Calculated properties

CaRu4Ta3 in Im-3m was studied in r²SCAN, where its unit cell volume equals 257.4 Å³ and its number of formula units Z equals 2.

Al4As3Sb in Amm2 was studied in PBEsol, where its unit cell volume equals 389.6 Å³ and its number of atoms in the cell equals 16.

Within r²SCAN, perovskite MnO3V in Pnma is found to have a unit cell volume (Z = 4) of 214.2 Å³.

BiMgPd6 in P4/mmm was studied in r²SCAN, where its unit cell volume (8 atoms) equals 129.4 Å³.